Calculated properties

cubic ZnTe by r²SCAN and r²SCAN+rVV10 -> frequency of the highest polar LO mode 207 cm-1; vs measured: zone-centre LO phonon 25.5 meV (300 K)
Mg₃BN₃ (space group #123), initial space group P4/mmm by PET-OMat-S (machine-learned potential) -> isotropic shear modulus μ (Hill approximation) 54.75 GPa, E_VRH 141.0 GPa, elastic stiffness constant C11 243.6 GPa, elastic stiffness constant C12 27.91 GPa, elastic stiffness constant C13 56.56 GPa, elastic stiffness constant C33 226.8 GPa